DFT results

Task: estimate the r2SCAN+rVV10 result for PdTeO3 in C2/m, #12.
Answer: electron effective mass m* along a direction tilted 4° from the reciprocal axis a* 0.58 m_0, effective electron mass in the b direction 1.7 m_0 and electron m* at 4° relative to the c axis 2.2 m_0

Q: What does r2SCAN+rVV10 give for (C6H10O4N2)Cl2 in P-1, #2?
A: The electron effective mass at 10° from the a axis is 1.3 m_0, the effective mass of electrons (10° from the normal to the a–c plane) is 5.8 m_0 and the effective mass of electrons at an angle of 9° to the normal of the ab plane is 13 m_0.

Q: What does r2SCAN+rVV10 give for CsUOSe2 in P21/m?
A: The effective electron mass in the b direction is 8.8 m_0.

Task: estimate the r2SCAN+rVV10 result for TlIrCl6 in C2.
Answer: electron effective mass along a direction 16° from [101] 1.0 m_0, electron effective mass along a direction 12° from [10−1] 1.6 m_0 and effective electron mass in the b direction 3.9 m_0

Task: estimate the r2SCAN+rVV10 result for C15H18N2O3 in P-1, #2.
Answer: electron effective mass along a direction 4° from [1−10] 4.0 m_0 and electron m* at 4° relative to the c axis 29 m_0

Task: estimate the r²SCAN result for scandium tungstate in Pbcn, #60.
Answer: effective electron mass in the b direction 1.1 m_0, c-axis electron effective mass 1.1 m_0 and electron effective mass along the a axis 15 m_0

Q: What does r2SCAN+U give for GaCoAg2F7 weberite?
A: The electron effective mass along the a axis is 0.51 m_0, the effective electron mass in the b direction is 0.53 m_0 and the c-axis electron effective mass is 0.54 m_0.

Task: estimate the r²SCAN result for ZrSrLi2O4 in I-42m, #121.
Answer: effective mass of conduction electrons within the a–b plane 0.75 m_0 and c-axis electron effective mass 0.69 m_0

Q: What does r2SCAN+rVV10 give for NpY3K3Se8 in R-3m, #166?
A: The effective mass of conduction electrons within the a–b plane is 2.8 m_0.

Q: What does r²SCAN give for Bi4La2O9 in C2, #5?
A: The effective electron mass in the b direction is 0.81 m_0, the c-axis electron effective mass is 1.1 m_0 and the electron effective mass m* parallel to the reciprocal axis a* is 30 m_0.

Q: What does r2SCAN+rVV10 give for C8H20AuClN4O2 in C2/c?
A: The effective electron mass in the b direction is 0.86 m_0 and the electron effective mass along the a axis is 2.2 m_0.

Q: What does r2SCAN+rVV10 give for Au2BaSe2 in I4_1/amd, #141?
A: The effective mass of conduction electrons within the a–b plane is 0.51 m_0 and the c-axis electron effective mass is 0.25 m_0.